DFT results

When tetragonal iridium lithium magnesium germanide Ir8Li3MgGe4 (I4/mmm) is calculated with r2SCAN+SOC, the unit cell volume (Z = 2) is 426.0 Å³ and the volume per atom is 13.31 Å³. When orthorhombic potassium palladium selenide K4PdSe5 (Pmma) is calculated with r2SCAN+rVV10, the volume of the conventional unit cell is 550.6 Å³ and the number of atoms in the cell is 20. We ran WC on L12 AgCu3 (Pm-3m) and found that its cell volume V is 51.07 Å³ and its number of formula units Z is 1. We ran PBE+D3(BJ) on trigonal Hf1 S3 Se1 W1 (P3m1) and found that its cell volume (Z = 1) is 119.3 Å³ and its volume per atom is 19.89 Å³. When Mn6ZnGaSn4 (P6/mmm) is calculated with r2SCAN (remark: doubtful), the cell volume is 232.5 Å³, the number of formula units Z is 1 and the volume per atom is 19.38 Å³. When tetragonal Si1 Ta4 Te4 (P4/mcc) is calculated with r2SCAN+rVV10, the volume of the conventional unit cell (Z = 2) is 532.6 Å³. When Pd3MgCu2 (P-3m1) is calculated with WC, the unit cell volume (Z = 1) is 84.38 Å³. When orthorhombic MoNi3 intermetallic (Pmmm) is calculated with r2SCAN+rVV10, the cell volume (4 atoms) is 46.23 Å³. We ran PBEsol on monoclinic Sc5 Si1 Te5 (C2/m) and found that its volume of the conventional unit cell is 555.9 Å³ and its number of atoms in the cell is 22. When Zr15Co13Bi15 (I-4m2) is calculated with r2SCAN, the volume of the unit cell is 1758 Å³ and the number of atoms in the cell is 86. When rhombohedral zirconium ditelluride (R-3m) is calculated with rVV10, the unit-cell volume (hexagonal axes) is 291.5 Å³ and the number of formula units Z is 3. When Hg2TeS (R-3m) is calculated with r2SCAN, the cell volume (hexagonal axes) is 296.5 Å³ and the number of formula units Z is 3. We ran r2SCAN on orthorhombic Pd4AlSn intermetallic (Pnma) and found that its unit cell volume is 380.4 Å³, its number of atoms in the cell is 24 and its volume per atom is 15.85 Å³. We ran PET-OMat-S (machine-learned potential) on Ta3Ru (P4/mmm) and found that its unit cell volume is 68.32 Å³ and its number of formula units Z is 1. When triclinic C6 F26 Ir1 O6 Sb4 W1 (P1) is calculated with r2SCAN+rVV10, the volume of the conventional unit cell (Z = 1) is 641.5 Å³. We ran r2SCAN on HgMnS2 (I-42d) and found that its volume of the conventional unit cell is 376.2 Å³ and its number of formula units Z is 4. We ran r2SCAN on Zr2RuO6 (P21/c) and found that its volume of the conventional unit cell (Z = 4) is 412.6 Å³. When orthorhombic CoFe intermetallic (Cmme) is calculated with PET-OMat-S (machine-learned potential), the cell volume V (Z = 4) is 90.96 Å³ and the volume per atom is 11.37 Å³. We ran r2SCAN on monoclinic Al2 As1 Ga5 N5 P1 (Cm) and found that its volume of the conventional unit cell (28 atoms) is 379.9 Å³. We ran r2SCAN+rVV10 on monoclinic strontium bismuth phosphide Sr3BiP (P21/c) and found that its cell volume V is 696.6 Å³, its number of atoms in the cell is 20 and its volume per atom is 34.83 Å³. When tetragonal magnesium zinc chromium oxide Mg30ZnCrO32 (P4/mmm) is calculated with r2SCAN+U, the cell volume is 599.0 Å³, the number of atoms in the cell is 64 and the volume per atom is 9.360 Å³. We ran PBEsol on orthorhombic Ru7Pt3 intermetallic (Amm2) and found that its unit cell volume (20 atoms) is 276.3 Å³ and its volume per atom is 13.82 Å³. When tetragonal cesium zirconium selenide Cs4ZrSe4 (P-421c) is calculated with PBE, the unit-cell volume (Z = 2) is 812.5 Å³. When Li2AgPSe2S2 (Fmm2) is calculated with r2SCAN, the cell volume V (Z = 4) is 688.6 Å³.